| crystal | space group | functional | remark | result |
|---|---|---|---|---|
| Ge3Ir2Te3 | R-3 | r2SCAN+rVV10 | - | conventional cell volume (hexagonal axes) 2170 Å³; number of atoms in the cell 96 |
| LaNbO4 | P-4m2 | DFT (PBE) | - | volume of the conventional unit cell 77.40 Å³; number of atoms in the cell 6 |
| C<sub>12</sub>H<sub>10</sub>N<sub>2</sub>Te<sub>2</sub> | No. 1 | rVV10 | doubtful: the cell isn't fully relaxed | cell volume 302.2 Å³; number of atoms in the cell 26; volume per atom 11.62 Å³ |
| sodium indium tin sulfide NaInSnS<sub>4</sub> | No. 82 | r2SCAN+rVV10 | - | unit cell volume (Z = 2) 368.3 Å³ |
| MoGa<sub>2</sub>SbO<sub>8</sub> | No. 65 | DFT (PBEsol) | not the ground state | conventional cell volume (Z = 2) 257.8 Å³ |
| La<sub>2</sub>AuZn intermetallic | No. 225 | r2SCAN meta-GGA | - | conventional cell volume 428.5 Å³; number of formula units Z 4 |
| CuAu-I ordered InGaAs<sub>2</sub> | - | r2SCAN+rVV10 | - | cell volume 100.9 Å³; number of formula units Z 1 |
| potassium sodium platinum arsenide K<sub>5</sub>Na<sub>3</sub>Pt<sub>4</sub>As<sub>8</sub> | No. 25 | r2SCAN+rVV10 | - | unit cell volume 496.8 Å³; number of formula units Z 1; volume per atom 24.84 Å³ |
| Mo4S3SeTe4 | P3m1 | vdW-DF2 | - | unit cell volume 298.4 Å³; number of atoms in the cell 12 |
| zirconium titanium carbide Zr<sub>4</sub>TiC<sub>4</sub> | No. 87 | PET-OMAD-S (machine-learned potential) | - | cell volume (18 atoms) 245.0 Å³ |
| Mg<sub>18</sub>Zn<sub>17</sub>SnSe<sub>18</sub>S<sub>18</sub> | No. 156 | HSEsol | - | unit cell volume 1636 Å³; number of atoms in the cell 72 |
| scandium telluride ScTe | No. 187 | LAK | - | unit-cell volume (Z = 1) 52.79 Å³ |
| indium gallium arsenide In<sub>6</sub>GaAs<sub>7</sub> | No. 160 | PET-MAD-S 1.6+D3(BJ) (machine-learned potential) | - | unit cell volume (hexagonal axes) 1143 Å³; number of atoms in the cell 42; volume per atom 27.21 Å³ |
| inverse perovskite Sc<sub>3</sub>InC | - | MACE-MPA-0 (machine-learned potential) | - | unit cell volume (5 atoms) 93.62 Å³ |
| hafnium cadmium aluminum nitride Hf<sub>8</sub>Cd<sub>2</sub>Al<sub>2</sub>N<sub>5</sub> | No. 160 | r2SCAN meta-GGA | - | volume of the unit cell (hexagonal axes) 776.7 Å³; number of formula units Z 3; volume per atom 15.23 Å³ |
| zinc zirconium nitride ZnZrN<sub>2</sub> | No. 141 | r2SCAN meta-GGA | - | unit cell volume (16 atoms) 185.6 Å³; volume per atom 11.60 Å³ |